DFT results

| Crystal | Space group | Case | Theory | Energy in PBEsol above the mixture of its competing phases [meV per atom] |
|---|---|---|---|---|
| niobium diarsenide | C2/m | compare: mixture | PBEsol against the same mixture relaxed again | -90 |